[DFT-PBE] AuAgIn (F-43m): cell volume = 277.7 Å³, number of atoms in the cell = 12
[PET-OMat-S (machine-learned potential)] AuIrSe2 (R-3m): volume of the unit cell (hexagonal axes, Z = 3) = 275.8 Å³
[PET-MAD-S 1.6 (machine-learned potential)] AsIn3NP (Imm2): conventional cell volume = 271.6 Å³, number of formula units Z = 2
[DFT-PBEsol] AlNa2ScSe3Te (C2/m): conventional cell volume = 746.9 Å³, number of atoms in the cell = 32
[MS2] NiSi2 (Fm-3m): unit-cell volume = 157.8 Å³, number of formula units Z = 4
[DFT-PBEsol] sodium indium selenide NaInSe2 (I-42d): unit cell volume (16 atoms) = 478.8 Å³
[DFT (r2SCAN)] TaMn2Ga (P4/mmm) (remark: doubtful: the run may have ended in a false, metastable or unconverged electronic or spin state): volume of the conventional unit cell (Z = 1) = 55.78 Å³
[hybrid DFT (HSE06)] strontium scandium bismuth oxide Sr2ScBiO6 (R-3): unit cell volume (hexagonal axes, 30 atoms) = 411.6 Å³
[DFT (LDA)] BSb (P6_3/mmc): conventional cell volume = 88.64 Å³, number of atoms in the cell = 4
[DFT-PBE] iridium cobalt silicide IrCoSi2 (P2_1): cell volume = 98.55 Å³, number of atoms in the cell = 8
[SOGGA] MgZnInSn intermetallic (P3m1): unit cell volume = 93.43 Å³, number of atoms in the cell = 4
[r²SCAN+rVV10] C4H4BaO6 (P2_12_12_1): unit cell volume = 607.2 Å³, number of atoms in the cell = 60, volume per atom = 10.12 Å³
[WC] TiV5 intermetallic (Cmmm): unit cell volume (Z = 2) = 164.1 Å³
[DFT (r2SCAN)] gold gallium antimonide AuGaSb (P-1): unit-cell volume (Z = 2) = 136.1 Å³, volume per atom = 22.69 Å³
[DFT (r2SCAN)] barium yttrium hafnium oxide Ba3YHf2O9 (P-3m1): unit-cell volume = 231.6 Å³, number of atoms in the cell = 15
[DFT (r2SCAN)] Eu3FeO6 (Cmc21): unit cell volume (40 atoms) = 564.0 Å³, volume per atom = 14.10 Å³
[MS1] NiCN2 (Cmcm): unit cell volume = 160.0 Å³, number of atoms in the cell = 16
[r²SCAN+SOC] Ge3Nb2Si3Ta (C2): volume of the unit cell (18 atoms) = 275.4 Å³
[SevenNet-l3i5 (machine-learned potential)] tetragonal perovskite HfO3Sr: volume of the unit cell (Z = 4) = 278.4 Å³
[r²SCAN+U] thallium nickel fluoride TlNiF4 (I4_1/a): unit-cell volume = 412.3 Å³, number of formula units Z = 4
[DFT (r2SCAN)] LiH2PO4 (P21): cell volume = 151.7 Å³, number of formula units Z = 2
[DFT (r2SCAN)] Eu2HCl4 (R-3m): cell volume V (hexagonal axes) = 1017 Å³, number of formula units Z = 6
[MACE-MPA-0 (machine-learned potential)] indium scandium aluminum oxide In2ScAlO6 (P4/mmm): volume of the conventional unit cell = 120.1 Å³, number of atoms in the cell = 10
[vdW-DF-cx] Heusler CuRh2Sn (Fm-3m): unit-cell volume (Z = 4) = 231.5 Å³
[SevenNet-l3i5 (machine-learned potential)] strontium manganese rhodium germanide SrMnRhGe2 (I-4m2): cell volume = 197.0 Å³, number of formula units Z = 2, volume per atom = 19.70 Å³
[r²SCAN+rVV10] As2PbTe4 (R-3m): cell volume V (hexagonal axes, 21 atoms) = 623.9 Å³, volume per atom = 29.71 Å³
[r²SCAN+D3(BJ)] C6H3Cl3 (C2/c): unit cell volume (Z = 4) = 693.7 Å³
[r²SCAN+rVV10] scandium indium selenide ScInSe3 (Cmc2_1): cell volume (Z = 4) = 530.8 Å³
[r²SCAN+SOC] cesium hafnium fluoride Cs2HfF6 (P-3m1): cell volume (Z = 1) = 175.7 Å³
[SCAN+rVV10] palladium silicide PdSi (F-43m): cell volume (8 atoms) = 154.7 Å³
[DFT-PBEsol] Na2SbScSe4 (P2/m): unit cell volume (Z = 1) = 191.8 Å³
[DFT (r2SCAN)] LaPdGa6 intermetallic (P4/mmm): unit cell volume = 151.9 Å³, number of atoms in the cell = 8, volume per atom = 18.99 Å³